Simulation summary

Calculations on Cs2TlTeSe (P2_1/m) with r²SCAN+rVV10 yield a Bader volume averaged over Cs sites of 39.8 Å^3, a Bader volume averaged over Tl sites of 30.4 Å^3, a Bader volume averaged over Te sites of 51.6 Å^3 and a Bader volume averaged over Se sites of 45.1 Å^3.

Calculations on Mg2Pd3Ga9 (C2/c) with r2SCAN yield a Drude plasma energy ħΩ_p of 4.13 eV, a √⟨v_F²⟩ of 6.27 ×10⁵ m/s, a ρ0λ product of 19.5 ×10⁻¹⁶ Ω m², a minimum plasma energy ħω_p of 3.63 eV, a ħω_p (max) of 4.58 eV and a product of bulk resistivity and mean free path (ρ0λ) along the optimal axis of 16.7 ×10⁻¹⁶ Ω m².

Calculations on Ba2Ca3Al5Sn (P-6m2) with r2SCAN yield an average partial charge on barium by Bader partitioning of 1.07 e, an average partial charge on calcium by Bader partitioning of 1.30 e, an average partial charge on aluminum by Bader partitioning of -0.76 e and an average partial charge on tin by Bader partitioning of -2.24 e.

Calculations on Ca3MgRh8 intermetallic (R3m) with r2SCAN yield an atomic volume of 17 Å³/atom.